## rhombohedral Al1 Cl6 Sc1 (R3), nanosheet, 1-layer-thick film
PET-OMat-S+D3(BJ) (machine-learned potential) results
cleaving energy: 0.18 J m⁻²

## monoclinic Br6 Cd1 V2 (C2/m), nanosheet, 1-layer-thick film
SevenNet-l3i5+D3(BJ) (machine-learned potential) results
remark: not the ground state
cleaving energy: 0.23 J m⁻²